{"formula": "Ba4Ag3Sn", "sg": "Pmm2", "xc": "r²SCAN", "states at Fermi level with spin-orbit coupling [per eV per atom]": 0.66}